[MACE-MPA-0 (machine-learned potential)] RbFeS2 [C2/c, monoclinic]: E_form = -0.78 eV/atom
[r²SCAN] La4Co2In5 [P2/m]: E_form = -0.38 eV/atom
[LDA] ordered Sc0.5In0.25Al0.25N [P4mm, tetragonal]: E_form = -1.45 eV/atom
[r²SCAN] Li2TiGeO5 [P4/nmm]: E_form = -2.53 eV/atom
[PET-OMat-S (machine-learned potential)] ordered Sr0.5Ca0.5TiN2 [P4mm, tetragonal]: E_form = -1.44 eV/atom
[r²SCAN] MnFe2Si [Fm-3m]: E_form = -0.16 eV/atom
[r2SCAN+rVV10] C18H14N2O [C2/c]: E_form = 0.00 eV/atom
[r²SCAN] La6RuIr2Pt [R3]: E_form = -0.69 eV/atom
[r2SCAN+rVV10] Y4PI5 [C2/m]: E_form = -1.55 eV/atom
[HSE06] Pt2InZn [Pmmm, orthorhombic]: E_form = -0.63 eV/atom
[r²SCAN] TiNb2C3 [C2/m, monoclinic]: E_form = -0.78 eV/atom
[PBEsol+D4] RbNaTeI6 [P312, trigonal]: E_form = -0.96 eV/atom
[r²SCAN] Y5P4Se [Immm, orthorhombic]: E_form = -1.97 eV/atom
[r²SCAN] CoFeAlSe4 [P4_122, tetragonal]: E_form = -0.56 eV/atom
[r²SCAN] KCuRu2O8 [R-3, rhombohedral]: E_form = -0.98 eV/atom
[PBEsol] BaSrZn3O5 [Amm2, orthorhombic]: E_form = -1.79 eV/atom
[r²SCAN] ScZr4TiGe4 [P4/m, tetragonal]: E_form = -0.86 eV/atom
[r²SCAN] Mg2Ni3Ir [R-3m, rhombohedral]: E_form = -0.23 eV/atom
[PBEsol] Eu6STe5 [C2/m, monoclinic]: E_form = -1.78 eV/atom
[r²SCAN] PdNiSn4 [P4/mmm]: E_form = -0.23 eV/atom
[r²SCAN] Ce2AuP3 [Pnma, orthorhombic]: E_form = -1.23 eV/atom
[r2SCAN-L] potassium lead chloride [P2_1/c, monoclinic] (remark: it relaxed far from the starting structure): E_form = -1.60 eV/atom
[PBE0] delafossite LaCuO2 [R-3m, rhombohedral]: E_form = -2.46 eV/atom
[r2SCAN+rVV10] Li2AgSb [F-43m, cubic]: E_form = -0.49 eV/atom